First-principles data

crystal & space group & case & theory & remark & surface electron affinity (EA) [eV] \\
\hline
Cu1 Ge4 O12 Tb2 & P-1, no. 2 & (110) facet, O termination above GeO, O and O, from the bulk band edges & DFT-r2SCAN & 4f levels left out & 4.87 \\